Simulation summary

monoclinic Fe2Al [C2/m] by r²SCAN -> Fe 3d contribution to N(E_F) in states per eV per Fe atom 0.54, Al 3p contribution to N(E_F) in states per eV per Al atom 0.19